DFT results

According to DFT-r2SCAN, In2Pd5Ti (I4/mmm, tetragonal) has a nearest neighbours (Pd–Pd) of 2.75 Å, a nearest neighbours (Ti–Pd) of 2.75 Å and a nearest neighbours (Pd–In) of 2.79 Å.
At the r2SCAN with HSE06 band edges level, the point defect Ga_Si in BaRh2Si9 (C2/c, monoclinic) (Wyckoff position 8f (0.0, 0.34, 0.52), at the chemical potential limit most favorable to the defect) shows a formation energy with Fermi level in mid gap of 0.62 eV.